r2SCAN+rVV10 shifted to the HSE06 gap run on Np₂PaCs₂S₆ (C2/m, #12) finished: calculated excess of the optical onset over the energy gap = 0.04 eV, optical absorption edge at 10 μm⁻¹ (direct transitions only) = 2.61 eV, coefficient of direct absorption for 589 nm light = 4.1 per μm, ideal solar cell efficiency η (thickness L = 0.5 μm, direct absorption) = 22.9 %
r2SCAN+rVV10 shifted to the HSE06 gap run on ZrRb₃S₃ (C2/m, #12) finished: calculated excess of the optical onset over the energy gap = 0.22 eV, coefficient of direct absorption for 589 nm light = 3.9 per μm, ideal solar cell efficiency η (thickness L = 0.5 μm, direct absorption) = 22.9 %
r2SCAN+rVV10 shifted to the HSE06 gap run on InAuS₂ (Ibam, #72) finished: calculated excess of the optical onset over the energy gap = 0.57 eV, optical absorption edge at 10 μm⁻¹ (direct transitions only) = 3.35 eV, coefficient of direct absorption for 589 nm light = 0.00 per μm, ideal solar cell efficiency η (thickness L = 0.5 μm, direct absorption) = 6.4 %
r2SCAN shifted to the HSE06 gap run on YbSi2O2N2 (P1) finished: calculated excess of the optical onset over the energy gap = 0.05 eV, optical absorption edge at 10 μm⁻¹ (direct transitions only) = 3.54 eV, coefficient of direct absorption for 589 nm light = 0.00 per μm, ideal solar cell efficiency η (thickness L = 0.5 μm, direct absorption) = 14.9 %
r2SCAN shifted to the HSE06 gap run on TiAlMgS₄ (Imma, #74) finished: calculated excess of the optical onset over the energy gap = 0.14 eV, optical absorption edge at 10 μm⁻¹ (direct transitions only) = 2.37 eV, coefficient of direct absorption for 589 nm light = 3.2 per μm, ideal solar cell efficiency η (thickness L = 0.5 μm, direct absorption) = 22.8 %
r2SCAN+rVV10 shifted to the HSE06 gap run on C₁₇H₁₄O₇ (P1̄, #2) finished: calculated excess of the optical onset over the energy gap = 0.03 eV, optical absorption edge at 10 μm⁻¹ (direct transitions only) = 2.75 eV, coefficient of direct absorption for 589 nm light = 0.00 per μm, ideal solar cell efficiency η (thickness L = 0.5 μm, direct absorption) = 8.3 %
r2SCAN+rVV10 shifted to the HSE06 gap run on HfTiN2Br2 (Pmm2) finished: calculated excess of the optical onset over the energy gap = 0.00 eV, optical absorption edge at 10 μm⁻¹ (direct transitions only) = 3.31 eV, ideal solar cell efficiency η (thickness L = 0.5 μm, direct absorption) = 21.3 %
r2SCAN shifted to the HSE06 gap run on Pu₂AgRb₃O₉ (P3̄m1, #164) finished: calculated excess of the optical onset over the energy gap = 0.05 eV, optical absorption edge at 10 μm⁻¹ (direct transitions only) = 2.48 eV, coefficient of direct absorption for 589 nm light = 0.00 per μm, ideal solar cell efficiency η (thickness L = 0.5 μm, direct absorption) = 16.1 %
r2SCAN shifted to the HSE06 gap run on FeU2S5 (C2/c) finished: calculated excess of the optical onset over the energy gap = 0.02 eV, optical absorption edge at 10 μm⁻¹ (direct transitions only) = 1.92 eV, coefficient of direct absorption for 589 nm light = 17 per μm, ideal solar cell efficiency η (thickness L = 0.5 μm, direct absorption) = 25.5 %
r2SCAN shifted to the HSE06 gap run on FeSbSe (P2₁/c, #14) finished: calculated excess of the optical onset over the energy gap = 0.31 eV, optical absorption edge at 10 μm⁻¹ (direct transitions only) = 1.65 eV, coefficient of direct absorption for 589 nm light = 25 per μm, ideal solar cell efficiency η (thickness L = 0.5 μm, direct absorption) = 24.1 %
r2SCAN+rVV10 shifted to the HSE06 gap run on PdBaTe (I4₁md, #109) finished: calculated excess of the optical onset over the energy gap = 0.14 eV, optical absorption edge at 10 μm⁻¹ (direct transitions only) = 1.89 eV, coefficient of direct absorption for 589 nm light = 10 per μm, ideal solar cell efficiency η (thickness L = 0.5 μm, direct absorption) = 28.1 %
r2SCAN shifted to the HSE06 gap run on Ho₃PmLi₄Se₈ (R3̄m, #166) (remark: 4f levels left out) finished: calculated excess of the optical onset over the energy gap = 1.07 eV, optical absorption edge at 10 μm⁻¹ (direct transitions only) = 3.46 eV, coefficient of direct absorption for 589 nm light = 0.00 per μm, ideal solar cell efficiency η (thickness L = 0.5 μm, direct absorption) = 2.6 %